Calculated properties

DFT (r2SCAN) run on Pt₂NbTi₅ in P4̄m2 finished: magnetic moment per atom = 0.0 μB/atom
HSE06 with spin–orbit coupling run on Zn₀.₅Mg₀.₅S₀.₆₂₅Se₀.₃₇₅/Zn₀.₇₅Cd₀.₂₅S₀.₃₇₅Se₀.₆₂₅ heterojunction, (001) orientation, at the in-plane lattice constant of GaAs finished: conduction band offset (Zn₀.₇₅Cd₀.₂₅S₀.₃₇₅Se₀.₆₂₅ relative to Zn₀.₅Mg₀.₅S₀.₆₂₅Se₀.₃₇₅) = -0.497 eV, valence band offset (Zn₀.₅Mg₀.₅S₀.₆₂₅Se₀.₃₇₅ relative to Zn₀.₇₅Cd₀.₂₅S₀.₃₇₅Se₀.₆₂₅) = -0.578 eV, theoretical Eg(Zn₀.₅Mg₀.₅S₀.₆₂₅Se₀.₃₇₅) = 3.329 eV, theoretical Eg(Zn₀.₇₅Cd₀.₂₅S₀.₃₇₅Se₀.₆₂₅) = 2.255 eV
r²SCAN+rVV10 run on HfCs₂I₄Br₂(111̄) surface in C2/m, against: water (remark: about 0.4 eV more on a face of like energy) finished: surface IE (semilocal DFT) = 5.76 eV, semilocal electron affinity χ = E_vac − EC = 3.30 eV
DFT (r2SCAN) run on GaHg₂AgSe₃S in Cm (remark: without LO-TO splitting) finished: highest optical phonon frequency at Γ = 316 cm-1
r²SCAN+rVV10 with HSE06 band edges run on cinnabar-type mercury(II) selenide in P3₂21, Br_Se (remark: further charges may be stable) finished: (+1/0) defect level above the top of the valence band = 1.41 eV, (+1/0) defect level below the bottom of the conduction band = 0.02 eV
r²SCAN+rVV10 with HSE06 band edges run on Sb₂TeSe₂(0001) [R3m]/Cu₂O(111) [Pn3̄m] heterojunction finished: conduction band offset (Sb₂TeSe₂ relative to Cu₂O) = -1.21 eV
DFT (r2SCAN) run on Co5Ni2Al5 in C2 finished: near-Fermi-level density of states (DOS, window half-width ≈ 0.4 eV) = 0.731 states/eV per atom, spin polarization near the Fermi level = -55.21 %, largest single-site spin moment (m_max) = 1.796 Bohr magnetons
r²SCAN+rVV10 run on RhBa₆N₂ in C2/m finished: logarithmic derivative of the magnetic moment with respect to volume = -1.71, bulk modulus B = 15.5 GPa
r²SCAN shifted to the HSE06 gap run on PdCaAs in Pnma finished: theoretical absorption onset relative to the band gap = 0.23 eV, direct absorption onset at α = 10 μm⁻¹ = 0.77 eV, 589 nm absorption coefficient due to k-conserving transitions = 65 per μm, theoretical maximum power conversion efficiency of a 0.5 μm thick solar cell from direct absorption = 11.2 %
DFT (r2SCAN) run on Pt₃LuBa₄O₁₂ in C2/m finished: DOS(EF) = 0.40 per eV per atom
DFT (r2SCAN) run on Pd₂NbZr₃ in P4/mmm finished: electric field gradient (EFG) Vzz at niobium nuclei = 8.47 ×10²¹ V/m², η of the EFG at Nb = 0.00, Nb NQCC (absolute value) = 65.6 MHz, Nb NQR frequency ν_NQR (highest line) = 10.9 MHz, electric field gradient (EFG) Vzz at palladium nuclei = -5.11 ×10²¹ V/m², η of the EFG at Pd = 0.00
r²SCAN+rVV10 run on Sn₆AsTe₃Se₂ in C2/m finished: CIELAB lightness L* = 88, a* value = 1, CIELAB b* = 2, C* (CIELAB color) = 2
DFT (r2SCAN) run on In₂Au₇Sr₂ in C2/m finished: In NQCC (absolute value) = 333 MHz, In NQR frequency ν_NQR (highest line) = 55.4 MHz
AK13 run on AlGa₃P₂N₂ in Cmm2 (remark: doubtful) finished: hole effective mass (harmonic mean over directions) = 0.374 m_e
r²SCAN+rVV10 run on Np₂ZnRb₂S₆ in C2/m finished: splitting between the top valence band and the next same-spin band = 0.08 eV
DFT (PBEsol) run on Al₃Cd₃Sb₂AsSe₃ in Cm finished: formation energy from the elements = -0.4 eV/atom
DFT (PBE) run on K4Nb2S11 in Pca21 finished: theoretical direct gap Eg^dir = 1.43 eV
hybrid DFT (HSE06) run on Ga₅Co₄Rh in P4/mmm, [001] axis strained uniaxially by -0.5% finished: magnetic moment per atom = 0.3 μB/atom
WC run on Au₆PdMg in I4/mmm (remark: doubtful: it includes the strain energy of another functional's geometry) finished: formation energy from the elements = -0.3 eV/atom
HSE06 with spin–orbit coupling run on AuSeO₃ in P1̄, holes finished: absolute Seebeck coefficient S(T = 300 K) at doping level N = 1e+18 cm⁻³ = 664 uV/K, absolute Seebeck coefficient S(T = 300 K) at doping level N = 1e+19 cm⁻³ = 466 uV/K, absolute Seebeck coefficient S(T = 300 K) at doping level N = 1e+20 cm⁻³ = 268 uV/K, absolute Seebeck coefficient S(T = 300 K) at doping level N = 1e+21 cm⁻³ = 87 uV/K
HISS run on Cr₂Ti₃ in R3̄m finished: stiffness matrix element C44 = 75.17 GPa, Poisson's ratio (Voigt–Reuss–Hill average) = 0.317, longitudinal sound speed in the polycrystalline material = 6.915 km s⁻¹, polycrystalline transverse sound velocity = 3.583 km s⁻¹, Debye temperature (elastic) = 491.1 K
PET-OMat-S (machine-learned potential) run on Sn₄Pt₂Ir in R3̄m finished: stiffness matrix element C44 = 44.44 GPa, Poisson's ratio (Voigt–Reuss–Hill average) = 0.355, longitudinal sound speed in the polycrystalline material = 3.737 km s⁻¹, polycrystalline transverse sound velocity = 1.774 km s⁻¹, Debye temperature (elastic) = 213.2 K
r²SCAN+rVV10 with HSE06 band edges run on film of Ti₃AlC(111) [Pm3̄m] on InGa₃N₄(010) [Cm] [wurtzite (11-20)] (remark: this method failed a lab check: a barrier's change between two metals on one substrate) finished: φBn = -0.11 eV, φBp = 2.29 eV
hybrid DFT (HSE06) run on Ca2FeSbO6 in P21/c finished: theoretical direct gap Eg^dir = 3.51 eV, theoretical SOC-corrected band gap = 3.51 eV